Computed values

Rb2Sc2P2S (I4/mmm); PET-MAD-S 1.6 (machine-learned potential); lowest optical phonon at the zone centre (negative if imaginary): -30.04 cm⁻¹
ZrPd2Si2 (Cmc2_1); PET-OMAD-S (machine-learned potential); lowest optical phonon at the zone centre (negative if imaginary): 85.27 cm⁻¹
LiSn2I5 (C2), -1% uniaxial strain along [100]; DFT (PBEsol); lowest optical phonon at the zone centre (negative if imaginary): 26.88 cm⁻¹; mean electronic relative permittivity: 8.330; long-wavelength refractive index (mean over directions): 2.886
Hf4AlPC2 (P-6m2), on the lattice of Hf4InPC2; r2SCAN meta-GGA; lowest optical phonon at the zone centre (negative if imaginary): 65.72 cm⁻¹
SrBi2S6 (P-31m); SevenNet-l3i5 (machine-learned potential); lowest optical phonon at the zone centre (negative if imaginary): 49.79 cm⁻¹
Ga4P3As (P3m1); r2SCAN meta-GGA; lowest optical phonon at the zone centre (negative if imaginary): 59.27 cm⁻¹
Cd4Zn3S5Te2 (R3m), +1% biaxial strain in the (0001) plane, other dimensions held; PET-OMat-S+D3(BJ) (machine-learned potential); lowest optical phonon at the zone centre (negative if imaginary): 16.97 cm⁻¹
BiGaF6 (R-3), +1% biaxial strain in the (11-20) plane, other dimensions held; PBE0+SOC; lowest optical phonon at the zone centre (negative if imaginary): 67.95 cm⁻¹
marcasite-type ruthenium dinitride, at 6 GPa; r2SCAN meta-GGA; lowest optical phonon at the zone centre (negative if imaginary): 191.0 cm⁻¹
Ta5W3 (Cmmm); PET-MAD-S 1.6 (machine-learned potential); lowest optical phonon at the zone centre (negative if imaginary): 102.7 cm⁻¹
HfZr4C4O (I4/mmm); SevenNet-l3i5 (machine-learned potential); lowest optical phonon at the zone centre (negative if imaginary): 76.50 cm⁻¹
CsRbLa2O4 (P-6m2), -1.5% biaxial strain in the (0001) plane; DFT (PBEsol); lowest optical phonon at the zone centre (negative if imaginary): 35.84 cm⁻¹; mean electronic relative permittivity: 4.065; long-wavelength refractive index (mean over directions): 2.016; birefringence (extraordinary less ordinary index): -0.113